[r²SCAN+rVV10] monoclinic ZrCO4 in #5: magnetic moment = 0.00 μB/formula unit
[r²SCAN+U] tetragonal Mn3NiAc4O12 in #128: magnetic moment = 13.0 μB/formula unit
[r²SCAN+U] triclinic MgCu7Y8O20 in #1 (remark: the magnetic order is undecided): magnetic moment = 1.00 μB/formula unit
[r²SCAN+U] monoclinic TiScMnO5 in #14: magnetic moment = 4.0 μB/formula unit
[r2SCAN meta-GGA] orthorhombic GeVO4 in #65: magnetic moment = 0.00 μB/formula unit
[v2-sregTM] monoclinic Ni2PtCo4 in #8 (remark: another spin order may be lower): magnetic moment = 8.67 μB/formula unit
[r²SCAN+rVV10] tetragonal Os2La4Si2SbO2Br in #129: magnetic moment = 0.00 μB/formula unit
[r2SCAN meta-GGA] RbNa2Mg2Sb4 in P4/nmm: magnetic moment = 0.00 μB/formula unit
[r²SCAN+U] orthorhombic TiScMnO4 in #36: magnetic moment = 0.00 μB/formula unit
[r²SCAN+rVV10] Pr2O2Te in I4/mmm (remark: 4f moments left out): magnetic moment = 0.00 μB/formula unit
[r²SCAN+U] monoclinic V2Cu2O7 in #12: magnetic moment = 0.00 μB/formula unit
[r2SCAN meta-GGA] Ga4OSe4 in Amm2: magnetic moment = 0.00 μB/formula unit
[r2SCAN meta-GGA] orthorhombic Sc4B3Bi in #67: magnetic moment = 0.02 μB/formula unit
[r2SCAN meta-GGA] tetragonal CuPd9Fe2 in #123: magnetic moment = 9.68 μB/formula unit
[r²SCAN+rVV10] rhombohedral V3MnCu2S8 in #166: magnetic moment = 8.00 μB/formula unit
[PBE0] tetragonal Au8CuAg7F32 in #97: magnetic moment = 0.00 μB/formula unit
[r2SCAN meta-GGA] orthorhombic Bi3Ti13 in #38: magnetic moment = 4.35 μB/formula unit
[r²SCAN+rVV10] monoclinic FeCoS4 in #14: magnetic moment = 1.00 μB/formula unit
[r2SCAN meta-GGA] tetragonal W5Ge3 in #140: magnetic moment = 0.00 μB/formula unit
[r2SCAN meta-GGA] tetragonal InSr4P in #123: magnetic moment = 0.02 μB/formula unit
[r²SCAN+SOC] tetragonal VPbO2H in #123 (remark: not the ground state): magnetic moment = 1.96 μB/formula unit
[rVV10] hexagonal VTiS2Te2 in #187 (remark: another spin order may be lower): magnetic moment = 1.08 μB/formula unit
[DFT-LDA] FeSe in F-43m (remark: not the ground state): magnetic moment = 0.27 μB/formula unit
[DFT (PBEsol)] Hf2Zr3Ir3 in P63/mcm: magnetic moment = 0.00 μB/formula unit
[r2SCAN meta-GGA] Cu2MgGeTe4 in I-42m: magnetic moment = 0.00 μB/formula unit
[r2SCAN meta-GGA] triclinic Al3ZnSiN5 in #1: magnetic moment = 0.00 μB/formula unit
[HSE06 hybrid DFT] LiMnO2 in P2/c: magnetic moment = 0.00 μB/formula unit
[TM] rhombohedral Mn2Cu2NiO6 in #146 (remark: another spin order may be lower): magnetic moment = 2.00 μB/formula unit
[r²SCAN+rVV10] KCu2NbSe4 in Ama2: magnetic moment = 0.00 μB/formula unit
[r²SCAN+rVV10] Rb3BiBr6 in Pnma: magnetic moment = 0.00 μB/formula unit
[r2SCAN meta-GGA] hexagonal CoMnGe in #189: magnetic moment = 4.69 μB/formula unit
[DFT (PBE)] cubic Fe6Cr6B in #227 (remark: another spin order may be lower): magnetic moment = 3.72 μB/formula unit